Simulation summary

rhombohedral Co2FN (R3m, rhombohedral) by rev-vdW-DF2 → unit cell volume (hexagonal axes, Z = 3) 132.1 Å³